Simulation summary

| Crystal | Space group | Functional | Remark | Result |
|---|---|---|---|---|
| Cu2NiF8 | P21/c | r2SCAN+U shifted to the HSE06 gap | - | refractive index at 589 nm (along b) 1.69; refractive index at 589 nm (at 31° from c) 2.38; refractive index at 589 nm (at 50° from a) 2.44 |
| RbTlCuBr4 | P-1 | r2SCAN+rVV10 shifted to the HSE06 gap | - | refractive index at 589 nm (at 48° from c) 1.81; refractive index at 589 nm (at 30° from b) 2.12; refractive index at 589 nm (nearly perpendicular to the bc plane) 3.47 |
| ZnPSeS2 | C2/m | r2SCAN+rVV10 shifted to the HSE06 gap | - | refractive index at 589 nm (perpendicular to the ab plane) 2.41; refractive index at 589 nm (along b) 2.85; refractive index at 589 nm (along a) 2.88 |
| SrAg2NpBr8 | P-1 | r2SCAN+rVV10 shifted to the HSE06 gap | - | refractive index at 589 nm (at 33° from b) 2.02; refractive index at 589 nm (at 23° from c) 2.11; refractive index at 589 nm (at 43° from a) 2.34 |
| Hg2F5 | P-1 | r2SCAN shifted to the HSE06 gap | - | refractive index at 589 nm (at 13° from b) 1.42; refractive index at 589 nm (at 51° from c) 1.98; refractive index at 589 nm (at 30° from a) 3.23 |
| Rb2Te3 | Immm | r2SCAN+rVV10 shifted to the HSE06 gap | - | refractive index at 589 nm (along a) 7.71; refractive index at 589 nm (along b) 4.90; refractive index at 589 nm (along c) 2.11 |
| TlScP2Se7 | C2 | r2SCAN+rVV10 shifted to the HSE06 gap | - | refractive index at 589 nm (nearly perpendicular to the ab plane) 2.82; refractive index at 589 nm (along b) 2.82; refractive index at 589 nm (at 3° from a) 3.05 |
| NbSe2ICl | P-1 | r2SCAN+rVV10 shifted to the HSE06 gap | - | refractive index at 589 nm (at 15° from c) 2.72; refractive index at 589 nm (at 28° from a) 3.03; refractive index at 589 nm (at 55° from b) 3.13 |
| Ba2FeO3F | P4/nmm | r2SCAN+U shifted to the HSE06 gap | - | refractive index at 589 nm (across c) 2.03; refractive index at 589 nm (along c) 1.97 |
| K2Pb2Se2S | C2/m | r2SCAN+rVV10 shifted to the HSE06 gap | - | refractive index at 589 nm (at 26° from c) 2.56; refractive index at 589 nm (along b) 2.89; refractive index at 589 nm (at 50° from a) 3.76 |
| KCoO2 | I-42d | r2SCAN+U shifted to the HSE06 gap | - | refractive index at 589 nm (across c) 2.14; refractive index at 589 nm (along c) 2.07 |
| Cd3PbS3Se | P4/mmm | PBEsol | doubtful: two programs disagree under PBEsol | refractive index at 589 nm 4.219; extinction coefficient at 589 nm 1.243 |